First-principles data

1. ScZrTaO6 in P4_2nm, No. 102, +2.4% biaxial strain in the (001) plane, other dimensions held: DFT-r2SCAN half-trace of the in-plane stress tensor (compression negative) 9.615 GPa